Computed values

the Pt-Cu compound PtCu3 [Cmmm, no. 65] was studied in PBEsol, where its unit-cell volume (Z = 2) equals 99.44 Å³.
lithium calcium aluminum phosphide (LiCaAlP2) [Pmmm, no. 47] was studied in PET-OMat-S (machine-learned potential), where its conventional cell volume equals 119.5 Å³ and its number of formula units Z equals 1.
LaCo2In2B [P4/mmm] was studied in r2SCAN, where its unit cell volume (6 atoms) equals 104.5 Å³.
Within r2SCAN, calcium manganese oxide (CaMnO2) [P4/mmm, no. 123] (remark: not the ground state) is found to have a unit cell volume of 48.57 Å³ and a number of formula units Z of 1.
Within r2SCAN, zirconium vanadium oxide (Zr3VO) [Cmcm, no. 63] is found to have a unit cell volume (Z = 4) of 345.8 Å³.
Within r2SCAN, barium cadmium germanide (BaCd4Ge2) [Cmmm, no. 65] is found to have a unit-cell volume (Z = 2) of 336.6 Å³.
the Sr-In-Bi compound Sr4InBi [P4mm, no. 99] was studied in PBE, where its conventional cell volume (6 atoms) equals 248.7 Å³ and its volume per atom equals 41.44 Å³.
magnesium platinum boride (Mg3Pt5B) [P63/mcm, no. 193] was studied in r2SCAN, where its unit-cell volume equals 269.5 Å³, its number of atoms in the cell equals 18 and its volume per atom equals 14.97 Å³.
Within PET-OMat-S+D3(BJ) (machine-learned potential), MoSeTe [P3m1, no. 156] is found to have a cell volume V (Z = 4) of 262.8 Å³ and a volume per atom of 21.90 Å³.
Within r2SCAN+rVV10, samarium indium telluride (Sm2InTe) [Cmcm, no. 63] is found to have a cell volume (16 atoms) of 476.5 Å³ and a volume per atom of 29.78 Å³.
WMo2STe2Se3 [Cm, no. 8] was studied in rVV10, where its unit cell volume (Z = 2) equals 409.0 Å³ and its volume per atom equals 22.72 Å³.
Within PET-OMat-S (machine-learned potential), the Ca-Pt-Sn compound CaPtSn [P213, no. 198] is found to have a cell volume (Z = 4) of 318.5 Å³.
Within r2SCAN, TmVO3 [Pnma] is found to have a unit-cell volume of 217.6 Å³ and a number of atoms in the cell of 20.
Within PBEsol, magnesium zinc sulfide (MgZnS2) [R3m, no. 160] is found to have a volume of the conventional unit cell (hexagonal axes) of 250.0 Å³ and a number of atoms in the cell of 12.
SiSe2 [C2/c, no. 15] was studied in PBE+D3(BJ), where its volume of the unit cell equals 322.1 Å³ and its number of formula units Z equals 4.
Pd4Au4Ag [I4/mmm] was studied in PET-MAD-S 1.6 (machine-learned potential), where its conventional cell volume (18 atoms) equals 295.0 Å³ and its volume per atom equals 16.39 Å³.
Within LDA, barium titanium tantalum oxide (Ba2TiTaO6) [P4/mmm, no. 123] is found to have a cell volume of 127.5 Å³ and a number of formula units Z of 1.
Within BEEF-vdW, CeCuOS [P4/nmm] is found to have a conventional cell volume (8 atoms) of 133.5 Å³.
Within PBEsol, antiperovskite Sc3InB [Pm-3m] is found to have a unit cell volume of 99.77 Å³ and a number of formula units Z of 1.
sodium palladium phosphide (NaPd2P2) [I4/mmm, no. 139] was studied in r2SCAN, where its volume of the conventional unit cell equals 162.0 Å³ and its number of atoms in the cell equals 10.
cadmium aluminum chloride (CdAlCl4) [R-3, no. 148] was studied in r2SCAN+D4, where its cell volume V (hexagonal axes) equals 987.5 Å³ and its number of atoms in the cell equals 36.
Within r2SCAN, titanium tungsten phosphide (TiW3P4) [P-6m2, no. 187] is found to have a unit-cell volume of 116.7 Å³, a number of atoms in the cell of 8 and a volume per atom of 14.59 Å³.
Mg2CdZnTe4 [Pm] was studied in r2SCAN, where its unit cell volume (8 atoms) equals 262.5 Å³.
CrMoSi4C6 [P3m1] was studied in HSE06, where its volume of the conventional unit cell equals 130.5 Å³ and its number of atoms in the cell equals 12.